Calculated properties

1. SrZrO3 (space group Pnma), +3% biaxial strain in the (100) plane: vdW-DF3-opt2 theoretical minimum direct energy gap 3.413 eV
2. cesium thallium barium bromide (CsTlBa2Br6) (space group R3): LAK theoretical minimum direct energy gap 4.669 eV